{"compound": "Au₆InSn", "space_group": "P4/mmm", "method": "DFT-PBE", "remark": "doubtful", "volume of the unit cell [Å³]": 155.3, "number of formula units Z": 1, "volume per atom [Å³]": 19.41}